First-principles data

BeAs2 (space group C2/c) | DFT-r2SCAN | Frohlich mass (hole) 0.29 m_e | electron Fröhlich mass 0.49 m_e
mercury cadmium telluride (HgCd₃Te₄) (space group P4̄m2, no. 115) | DFT-r2SCAN | Frohlich mass (hole) 0.42 m_e | electron Fröhlich mass 0.063 m_e
Hg1 Mg1 S1 Se1 (space group R3m, no. 160) | DFT-r2SCAN | Frohlich mass (hole) 0.67 m_e | electron Fröhlich mass 0.11 m_e
PbSbO2I (space group Cmcm) | DFT-r2SCAN | Frohlich mass (hole) 1.1 m_e | electron Fröhlich mass 0.37 m_e
chalcopyrite AgGaSe₂ | DFT-r2SCAN | Frohlich mass (hole) 0.43 m_e | electron Fröhlich mass 0.097 m_e
Ga2SbAs (space group I-42d) | DFT-r2SCAN | Frohlich mass (hole) 0.33 m_e | electron Fröhlich mass 0.040 m_e
Al5C3N (space group P63/mmc) | DFT-r2SCAN | Frohlich mass (hole) 2.8 m_e | electron Fröhlich mass 0.39 m_e